Calculated properties

- RaSr3Pd2O4F4 (P4mm): DFT-r2SCAN states at the Fermi level 0.23 per eV per atom